formula & space group & case & experiment & theory & electronic heat capacity coefficient γ [mJ/(mol K²)] \\
\hline
ZrV$_{3}$Se$_{8}$ (zirconium vanadium selenide) & R$\bar{3}$m & - & - & PBEsol+DMFT & 53.40 \\
La-Rh-Pt-Ga compound La$_{2}$RhPtGa$_{6}$ & Amm2 & - & - & PBEsol+DMFT & 12.32 \\
Pt-Co-Ni compound Pt$_{12}$CoNi$_{2}$ & I4/m & - & - & PBEsol+DMFT & 93.66 \\
Zr-Ti-V-Ni compound Zr$_{3}$Ti$_{2}$VNi$_{2}$ & C2 & - & - & PBEsol+DMFT & 35.808 \\
1T-NbS$_{2}$ & - & - & NbS2 (phase not stated): Sommerfeld coefficient 10.71 mJ/(mol K²) & PBEsol+DMFT & 5.355 \\
V$_{4}$ZnGeC$_{2}$ & P$\bar{6}$m2 & - & - & PBEsol+DMFT & 13.440 \\
MoGeO$_{2}$ & C2/m & - & - & PBEsol+DMFT & 3.080 \\
Cr-Rh compound CrRh$_{5}$ & Cmmm & (010) face, film 5.6 angstroms in thickness & - & PBEsol+DMFT & 33.858 \\